{"compound": "C16H12N2O5Pb", "space_group": "C2/c, #15", "method": "r²SCAN+rVV10", "energy above hull [meV/atom]": 200, "cohesive energy [eV/atom]": 5.25, "density [g/cm³]": 2.27, "formation energy with spin-orbit coupling [eV/atom]": -0.288}
{"compound": "FrNiBr3", "space_group": "P63/mmc", "method": "r²SCAN+U+rVV10", "energy above hull [meV/atom]": 0.0, "density [g/cm³]": 5.61, "formation energy with spin-orbit coupling [eV/atom]": -1.244}
{"compound": "C11H12F3NO2", "space_group": "P21, #4", "method": "r²SCAN+rVV10", "energy above hull [meV/atom]": 352, "cohesive energy [eV/atom]": 4.69, "density [g/cm³]": 1.47}
{"compound": "KRuF6", "space_group": "R-3m, #166", "method": "r2SCAN", "energy above hull [meV/atom]": 0.0, "cohesive energy [eV/atom]": 3.93, "density [g/cm³]": 3.54}